Computed values

ZnSbF7 (space group Imma); r²SCAN; u_rms(Zn) along a at 298 K: 0.088 Å; b-axis RMS displacement of Zn at 298 K: 0.118 Å; root mean square atomic displacement (Zn, ∥ c, 298 K): 0.153 Å; u_rms(Sb) along a at 298 K: 0.123 Å; b-axis RMS displacement of Sb at 298 K: 0.127 Å; root mean square atomic displacement (Sb, ∥ c, 298 K): 0.149 Å